Calculations on Ba2SrZn2P4 [C2/m] with DFT-r2SCAN yield a unit-cell volume (Z = 2) of 446.8 Å³.

Calculations on monoclinic Ge2Si [#12] with DFT-PBE yield a unit-cell volume (Z = 4) of 272.0 Å³.

Calculations on Hf3ZrS6Se2 [Cm] with PBE+D3(BJ) yield a unit-cell volume of 535.7 Å³, a number of formula units Z of 2 and a volume per atom of 22.32 Å³.

Calculations on BaAgAl [P4/nmm] with WC yield a unit-cell volume (6 atoms) of 170.4 Å³.

With GFN1-xTB (tight binding), we obtain for cubic In4AsP3 [#221] a unit-cell volume of 158.6 Å³ and a number of formula units Z of 1.

With DFT-HSE06, we obtain for monoclinic Au3KCs2Br6 [#12] a unit-cell volume of 1288 Å³ and a number of formula units Z of 2.

Calculations on monoclinic SnTiCaO5 [#15] with DFT-PBEsol yield a unit-cell volume (32 atoms) of 421.6 Å³ and a volume per atom of 13.17 Å³.

Calculations on orthorhombic ZnMg3O4 [#65] with DFT (LDA) yield a unit-cell volume of 147.2 Å³ and a number of formula units Z of 2.

Calculations on triclinic Pd2Ag5F12 [#2] with DFT-r2SCAN yield a unit-cell volume of 280.1 Å³ and a number of atoms in the cell of 19.

With DFT-r2SCAN, we obtain for orthorhombic HfScLu2N4 [#65] a unit-cell volume (Z = 2) of 197.9 Å³.

With DFT-r2SCAN, we obtain for monoclinic AuAgPt8 [#10] a unit-cell volume (Z = 1) of 156.3 Å³.

With DFT-r2SCAN, we obtain for orthorhombic Pb4LiK3 [#63] a unit-cell volume (32 atoms) of 1172 Å³.

With PET-MAD-S 1.6 (machine-learned potential), we obtain for trigonal TiZrHfN3 [#156] a unit-cell volume (6 atoms) of 66.84 Å³.

Calculations on Cu2GeTe3 [Cm] with DFT-r2SCAN yield a unit-cell volume of 321.7 Å³, a number of formula units Z of 2 and a volume per atom of 26.81 Å³.

With PBE0, we obtain for YAgTe2 [Pmm2] a unit-cell volume (Z = 1) of 115.4 Å³.

With DFT-r2SCAN, we obtain for trigonal Ni2CoV3Si3 [#156] a unit-cell volume of 120.5 Å³ and a number of atoms in the cell of 9.

Calculations on rhombohedral Sb2Se3 [#166] with SevenNet-0+D3(BJ) (machine-learned potential) yield a unit-cell volume (hexagonal axes, 15 atoms) of 395.0 Å³.

Calculations on trigonal TiHf4Se5Te5 [#156] with r2SCAN+rVV10 yield a unit-cell volume of 410.7 Å³ and a number of formula units Z of 1.

With TM, we obtain for fcc Ir [Fm-3m] a unit-cell volume (4 atoms) of 56.33 Å³.

Calculations on orthorhombic I [#64] with r2SCAN+D3(BJ) yield a unit-cell volume (8 atoms) of 332.3 Å³.

With DFT-r2SCAN, we obtain for trigonal MnNb2 [#164] a unit-cell volume of 92.54 Å³, a number of atoms in the cell of 6 and a volume per atom of 15.42 Å³.

With MACE-MPA-0 (machine-learned potential), we obtain for tetragonal ZrSrO2Se [#123] a unit-cell volume (Z = 1) of 97.44 Å³.

With DFT-r2SCAN, we obtain for double perovskite MnCoY2O6 a unit-cell volume (Z = 2) of 217.6 Å³.

With DFT-r2SCAN, we obtain for fergusonite NbLaO4 [#15] a unit-cell volume of 335.0 Å³ and a number of formula units Z of 4.